First-principles data

We ran r2SCAN on Cu2Si4Sr3 (C2/m) and found that its maximum ρλ over the transport axes is 58.2 ×10⁻¹⁶ Ω m².

When Fe2NiP (I-4) is calculated with r2SCAN, the maximum ρλ over the transport axes is 36.3 ×10⁻¹⁶ Ω m² and the transport spin polarisation is 63 %.

We ran r2SCAN on CrIrNi3 (P2_1/m) and found that its maximum ρλ over the transport axes is 24.1 ×10⁻¹⁶ Ω m².

We ran r2SCAN on NbP2Si2Ti (P4mm) and found that its maximum ρλ over the transport axes is 59.7 ×10⁻¹⁶ Ω m².

We ran r2SCAN+rVV10 on SbSn4Te3 (I4/mmm) and found that its maximum ρλ over the transport axes is 41.5 ×10⁻¹⁶ Ω m².

When Ba3Rh4Ge16 (I4/mmm) is calculated with r2SCAN, the maximum ρλ over the transport axes is 33.3 ×10⁻¹⁶ Ω m².

We ran r2SCAN on LaNPRh (P4/nmm) and found that its maximum ρλ over the transport axes is 30.6 ×10⁻¹⁶ Ω m².

When CuGeSc2 (P2_1/m) is calculated with r2SCAN, the maximum ρλ over the transport axes is 29.7 ×10⁻¹⁶ Ω m² and the transport spin polarisation is 31 %.